DFT results

DFT (r2SCAN) gives copper dialuminide (space group Immm) a magnetic moment per formula unit of 0.00 μB.
DFT (r2SCAN) predicts that Zr2SiAs3 (space group P-4m2) has a magnetic moment per formula unit of 0.00 μB.
HSE06+D3 predicts that PrSc15In16S48 (space group P1) (remark: 4f moments left out) has a magnetic moment per formula unit of 0.00 μB.
r²SCAN+rVV10 predicts that TiSn4O10 (space group P-1) has a magnetic moment per formula unit of 0.00 μB.